Calculated properties

Calculations on AlZr6N8 [Fm-3m] with DFT (r2SCAN) yield a unit cell volume of 730.8 Å³, a number of atoms in the cell of 60 and a volume per atom of 12.18 Å³.
With DFT (PBEsol), we obtain for orthorhombic NaKTl2Br4 [Cmmm] a unit cell volume of 532.3 Å³ and a number of formula units Z of 2.
With DFT (r2SCAN), we obtain for tetragonal Fe4Ni3Cu [I4/mmm] a unit cell volume of 180.8 Å³ and a number of formula units Z of 2.
Calculations on orthorhombic ZnFeO2 [Fdd2] with r2SCAN+U yield a unit cell volume of 387.5 Å³, a number of atoms in the cell of 32 and a volume per atom of 12.11 Å³.
With DFT (PBE), we obtain for orthorhombic ordered InSe0.125S0.125Te0.75 [Cmm2] a unit cell volume (32 atoms) of 1043 Å³.
Calculations on monoclinic ZrSnSe3 [C2/m] with r2SCAN+rVV10 yield a unit cell volume (Z = 4) of 579.4 Å³.
Calculations on tetragonal AgBiSiSe4 [I-4] with WC yield a unit cell volume of 369.2 Å³ and a number of atoms in the cell of 14.
With OFR2, we obtain for tetragonal NpRh2Si2 [I4/mmm] a unit cell volume (10 atoms) of 162.0 Å³.
Calculations on trigonal lithium hexafluorotitanate (Li2TiF6) [P-31m] with vdW-DF2 yield a unit cell volume of 95.49 Å³, a number of atoms in the cell of 9 and a volume per atom of 10.61 Å³.
With RPBE, we obtain for orthorhombic YNiAl2 [Cmcm] a unit cell volume of 293.9 Å³ and a number of atoms in the cell of 16.
Calculations on orthorhombic Ba2ZrTiO6 [Pmm2] with DFT (r2SCAN) yield a unit cell volume of 139.9 Å³ and a number of formula units Z of 1.
Calculations on Ge2N3H [Cmc21] with r2SCAN+rVV10 yield a unit cell volume of 273.1 Å³ and a number of atoms in the cell of 24.